Calculations on monoclinic KAgH2 in C2/m, No. 12 with HSE yield a unit cell volume (Z = 4) of 320.2 Å³ and a volume per atom of 20.01 Å³. Calculations on tetragonal Y2RhIr3P4 in P-4m2, No. 115 with r²SCAN yield a unit cell volume (Z = 1) of 160.6 Å³.